Simulation summary

MnPdPtCo (P4mm) | MACE-MPA-0 (machine-learned potential) (remark: doubtful: it relaxed to a cell whose proportions differ from the given one's by over 8%) | unit-cell volume (Z = 1) 56.15 Å³
Ruddlesden–Popper Cs2SnI2Cl2 | r2SCAN+rVV10 | unit-cell volume 580.3 Å³ | number of atoms in the cell 14 | volume per atom 41.45 Å³
SrGaSnH (P3m1) | DFT-LDA | unit-cell volume 82.32 Å³ | number of atoms in the cell 4
MgSnSiO5 (Pnma) | r2SCAN+rVV10 | unit-cell volume 394.9 Å³ | number of atoms in the cell 32 | volume per atom 12.34 Å³